Simulation summary

## In3As4F9 (R-3m)
r2SCAN+rVV10 results
E_f: -1.90 eV per atom

## BaNiSc2S4 (Cmcm)
r²SCAN results
elastic stiffness constant C44: 39.4 GPa
elastic stiffness constant C55: 39.8 GPa
elastic stiffness constant C66: 49.5 GPa

## SnGe7Te8 (R3m)
an estimate of the branch point (r2SCAN+rVV10) results
E_CNL − E_V: -0.49 eV

## Sc2Rh3Al (Cmmm)
r²SCAN results
plasma frequency ω_p: 2.29 eV
root mean square (RMS) electron velocity on the Fermi surface: 4.40 ×10⁵ m/s
resistivity–mean free path product (ρλ): 45.4 ×10⁻¹⁶ Ω m²
ω_p,min: 2.22 eV
ω_p,max: 2.36 eV
resistivity × MFP along the best axis: 43.5 ×10⁻¹⁶ Ω m²

## AgMnF6 (P-1)
r2SCAN+U results
mean local plus induced spin moment per Ag atom: 1 μB
mean local plus induced spin moment per Mn atom: 3 μB

## Rb2LiNd(BO3)2 (Pbcm)
r²SCAN results
remark: 4f levels left out
hull distance: 0.0 meV atom⁻¹
crystal density: 4.18 g/cm^3

## C7H6ClFN2S (P-1)
r2SCAN+rVV10 results
electron occupation of the 2p subshell per carbon atom: 2.6
mean energy of the filled carbon 2p states measured from the valence band edge: -5.50 eV
electron occupation of the 1s subshell per hydrogen atom: 0.6
mean energy of the filled hydrogen 1s states measured from the valence band edge: -7.01 eV
electron occupation of the 2p subshell per nitrogen atom: 3.9
mean energy of the filled nitrogen 2p states measured from the valence band edge: -5.87 eV

## Cu7Pb (I4/mmm)
WC results
computed energy gap: 0.00 eV

## I41/amd Sn(110) on P-3m1 SnS2(0001)
r2SCAN+rVV10 with HSE06 band edges results
remark: this method failed a lab check: a barrier's change between two metals on one substrate
Schottky barrier Φ_n: 0.25 eV
Schottky barrier Φ_p: 2.03 eV

## MgHgS2 (R3m)
N12 results
minimum optical phonon frequency ω_min at the Γ point (imaginary modes negative): 53.89 cm-1

## Sr2CeS4 (Pbam)
r2SCAN+rVV10 results
magnetization M: 0.00 μ_B/atom

## TiTaN2 (P4/mmm), dilute Rh impurity
r²SCAN results
remark: it replaces Ta
dissolution energy at saturation: 2.04 eV
relaxation volume ΔV_rel: 1.5 Å³ per solute atom
magnetic moment m of the solute: 1.3 μB

## Sc3InN4 (Pmmm)
GGA-PBEsol results
computed energy gap: 0.65 eV

## WMoS4 (Amm2)
r2SCAN+rVV10 results
EFG V_zz (W): -18.9 ×10²¹ V/m²
electric field gradient asymmetry η at the tungsten nucleus: 0.03
EFG V_zz (Mo): -7.07 ×10²¹ V/m²
electric field gradient asymmetry η at the molybdenum nucleus: 0.18
magnitude of the Mo quadrupole coupling constant: 3.76 MHz
highest Mo NQR frequency: 1.12 MHz

## NaBa3PdO6 (R-3c)
r²SCAN results
average volume of sodium atoms by Bader partitioning: 8.4 Å³
average volume of barium atoms by Bader partitioning: 23.3 Å³
average volume of palladium atoms by Bader partitioning: 10.5 Å³
average volume of oxygen atoms by Bader partitioning: 14.4 Å³

## KTlPbS2 (C2/m)
r2SCAN+rVV10 results
VB1–VB2 splitting: 0.33 eV